Computed values

SrNiAl9 in P63/mmc; r²SCAN; mean Bader basin volume (Sr) 19.4 Å³; mean Bader basin volume (Ni) 30.3 Å³; mean Bader basin volume (Al) 16.5 Å³
Sc₃Pd₃Al₂ in P6₃/mcm; r²SCAN; mean Bader basin volume (Sc) 12.9 Å³; mean Bader basin volume (Pd) 27.1 Å³; mean Bader basin volume (Al) 10.4 Å³
YRh₄CuGa₂ in P4/mmm; r²SCAN; mean Bader basin volume (Y) 12.3 Å³; mean Bader basin volume (Rh) 17.3 Å³; mean Bader basin volume (Cu) 10.9 Å³; mean Bader basin volume (Ga) 12.6 Å³
P₂SeO₇ in Pa-3; r²SCAN; mean Bader basin volume (P) 2.9 Å³; mean Bader basin volume (Se) 10.1 Å³; mean Bader basin volume (O) 16.9 Å³
Na₂Hf₂ZrS₆ in C2/m; r²SCAN; mean Bader basin volume (Na) 9.1 Å³; mean Bader basin volume (Hf) 12.6 Å³; mean Bader basin volume (Zr) 13.2 Å³; mean Bader basin volume (S) 29.4 Å³
C5H5N3O in P21/c; r2SCAN+rVV10; mean Bader basin volume (C) 8.2 Å³; mean Bader basin volume (H) 4.6 Å³; mean Bader basin volume (O) 15.8 Å³; mean Bader basin volume (N) 15.7 Å³
KV3Sb5 in P6/mmm; r2SCAN+rVV10; mean Bader basin volume (K) 23.5 Å³; mean Bader basin volume (V) 11.7 Å³; mean Bader basin volume (Sb) 34.7 Å³
Sc4IrAl3 in Pmmm; r²SCAN; mean Bader basin volume (Sc) 11.6 Å³; mean Bader basin volume (Ir) 29.8 Å³; mean Bader basin volume (Al) 23.8 Å³
La₂CuGa in Pmmn; r²SCAN; mean Bader basin volume (La) 24.6 Å³; mean Bader basin volume (Cu) 23.0 Å³; mean Bader basin volume (Ga) 27.3 Å³
AgGaAl₂ in R-3m; r²SCAN; mean Bader basin volume (Ag) 20.8 Å³; mean Bader basin volume (Ga) 20.4 Å³; mean Bader basin volume (Al) 12.6 Å³
Ti₃Mn₂Ga₃ in P-62m; r²SCAN; mean Bader basin volume (Ti) 11.1 Å³; mean Bader basin volume (Mn) 16.2 Å³; mean Bader basin volume (Ga) 19.2 Å³
C17H16O3S in P-1; r2SCAN+rVV10; mean Bader basin volume (C) 10.3 Å³; mean Bader basin volume (H) 6.6 Å³; mean Bader basin volume (O) 16.3 Å³; mean Bader basin volume (S) 6.7 Å³
Pt₃As₂ in C2/c; r²SCAN; mean Bader basin volume (Pt) 18.2 Å³; mean Bader basin volume (As) 15.5 Å³
Mg₂RuRhAs₂ in Ibam; r²SCAN; mean Bader basin volume (Mg) 6.2 Å³; mean Bader basin volume (Ru) 18.2 Å³; mean Bader basin volume (Rh) 19.1 Å³; mean Bader basin volume (As) 25.9 Å³
terbium trialuminide in R-3m; r²SCAN; mean Bader basin volume (Tb) 17.7 Å³; mean Bader basin volume (Al) 19.8 Å³
C₄H₁₄F₂N₂O₁₀P₂U₂ in P-1; r2SCAN+rVV10; mean Bader basin volume (F) 13.4 Å³